According to r2SCAN+rVV10, SnZnSbP (Cc, No. 9) has a unit cell volume of 421.3 Å³, a number of formula units Z of 4 and a volume per atom of 26.33 Å³.
According to PBE, zirconium(IV) silicate (F-43m, No. 216) has a unit cell volume of 568.1 Å³, a number of atoms in the cell of 24 and a volume per atom of 23.67 Å³.
At the r²SCAN level, V3TaC (Pnma, No. 62) shows a unit cell volume (Z = 4) of 242.4 Å³.
According to PBEsol, AgCsTeCl6 (P312, No. 149) has a unit cell volume of 311.5 Å³, a number of atoms in the cell of 9 and a volume per atom of 34.61 Å³.
At the MS1 level, Mg4BaGe3 (P4/mmm, No. 123) shows a unit cell volume of 188.3 Å³, a number of atoms in the cell of 8 and a volume per atom of 23.53 Å³.
According to r²SCAN, ScYAsTe (R3m, No. 160) has a unit cell volume (hexagonal axes, Z = 3) of 299.6 Å³.
At the r²SCAN level, LaGaAl (P-6m2) shows a unit cell volume (Z = 1) of 74.10 Å³.
According to PBE, VW2Ge6 (C2/m) has a unit cell volume (18 atoms) of 275.0 Å³.
According to r2SCAN+rVV10, AcKS2 (P6_3/mmc, No. 194) has a unit cell volume of 247.2 Å³ and a number of atoms in the cell of 8.
At the r²SCAN level, cotunnite-type strontium dihydride (Pnma, No. 62) shows a unit cell volume of 178.2 Å³ and a number of atoms in the cell of 12.
At the PBEsol level, Cu9NiPt2 (P4/mmm, No. 123) shows a unit cell volume (Z = 1) of 143.9 Å³.
At the PBE+D3 level, Li4PbSe2I2 (P4/mmm) shows a unit cell volume (9 atoms) of 246.5 Å³.
At the r2SCAN+rVV10 level, PtTl2Br2Cl2 (Pmm2, No. 25) shows a unit cell volume of 219.2 Å³ and a number of atoms in the cell of 7.
At the PBEsol level, Ru5NbTaTi3 (Pm, No. 6) shows a unit cell volume (10 atoms) of 146.5 Å³.
At the LDA level, Cu2HfSc2 (P-3m1, No. 164) shows a unit cell volume (5 atoms) of 90.58 Å³ and a volume per atom of 18.12 Å³.
At the MACE-MPA-0+D3(BJ) (machine-learned potential) level, Mo2S3Se (Pmn2_1, No. 31) shows a unit cell volume of 219.5 Å³, a number of formula units Z of 2 and a volume per atom of 18.29 Å³.
According to r²SCAN, Ti5VC6 (C2/m) has a unit cell volume of 237.6 Å³ and a number of atoms in the cell of 24.
According to r²SCAN, Fe2Nd5B6 (R-3m, No. 166) has a unit cell volume (hexagonal axes) of 641.9 Å³, a number of formula units Z of 3 and a volume per atom of 16.46 Å³.
According to r²SCAN, GaAuYMg (F-43m, No. 216) has a unit cell volume (Z = 4) of 325.5 Å³ and a volume per atom of 20.34 Å³.
According to LDA, InTaF6 (Fm-3m) has a unit cell volume of 756.2 Å³ and a number of formula units Z of 4.
According to r²SCAN, Ti4GeC2 (Cmcm, No. 63) has a unit cell volume of 361.2 Å³, a number of atoms in the cell of 28 and a volume per atom of 12.90 Å³.
According to HSE06, Co2YBSi (I4mm, No. 107) has a unit cell volume of 127.2 Å³ and a number of formula units Z of 2.
According to r²SCAN, Pb3Ga3Ge2SbO14 (P321) has a unit cell volume (23 atoms) of 318.1 Å³ and a volume per atom of 13.83 Å³.
At the r²SCAN level, In4LaBa3 (P4/mmm, No. 123) shows a unit cell volume of 293.5 Å³, a number of formula units Z of 1 and a volume per atom of 36.69 Å³.